Calculated properties

Q: What does r2SCAN+rVV10 with HSE06 band edges give for a F$\bar{4}$3m AlAs(100)/Pm$\bar{3}$m BaSnO$_{3}$(100) stack, coincidence cell 3?
A: The valence offset (film less substrate) is 2.60 eV and the conduction offset (film less substrate) is 1.99 eV.